First-principles data

TiRhSn (Cm) | r2SCAN | elastic stiffness constant C$_{46}$ -1.1 GPa
LaSbS2Br2 (P21/c) | HSE06 | calculated minimum direct energy gap 3.04 eV | calculated electronic band gap E$_g$ with SOC included 2.92 eV | calculated E$_g$^dir (with SOC) 2.97 eV
Ba$_2$Sr$_2$As$_2$O (I4/mmm) | r2SCAN (remark: without LO-TO splitting) | highest Γ-point phonon frequency 318 cm^-1
Ccce AuSn4(001) on Fm-3m Cu(111) | r²SCAN+rVV10 | work of interfacial separation 2.01 J/m² | minimum interfacial distance 2.58 angstrom | contact potential across the interface -0.597 eV
AgIn$_5$O$_8$ (F-43m) | r2SCAN (remark: may be too low, without LO-TO splitting) | phonon cut-off frequency ν$_{max}$ 592 cm^-1
MgCu$_2$ (P6$_3$/mmc) | r2SCAN | real dielectric function ε$_1$(633 nm) -16 | imaginary part of the dielectric constant at a wavelength of 633 nm 8.6
Ca$_3$RuIn$_3$Sn$_2$ (P-62m) | r2SCAN | magnetic moment 0.0 μB/atom
Ba$_2$HgS$_3$ (Pnma), at 300 K | r²SCAN+rVV10 | median mean free path (MFP) of heat-conducting phonons 32 nm | median v$_g$ of heat-carrying phonons 1.8 km/s | median heat-carrier lifetime 15 ps
Ni$_2$FeTaO$_6$ (R3), at 600 K | r²SCAN+U | lattice thermal conductivity along the a axis 4.0 W m⁻¹ K⁻¹ | phonon thermal conductivity along b 4.0 W m⁻¹ K⁻¹ | c-axis phonon thermal conductivity k$_{ph}$ 4.0 W m⁻¹ K⁻¹
B19 TiAu (Pmma) | AM05 (remark: doubtful: the result may owe much to the strain of another method's geometry) | magnetic moment 0.3 μB/atom
Al2In2PAsSb2 (Cm), -1.5% uniaxial strain along [100] | HISS | cell volume per atom 27 Å³ per atom
MgV$_2$O$_4$(1 0 1) (I4$_1$/a), terminated by half a layer of V, with Mg beneath, from the bulk band edges | HSE06 | E$_{vac}$ − E$_{VBM}$ 4.2 eV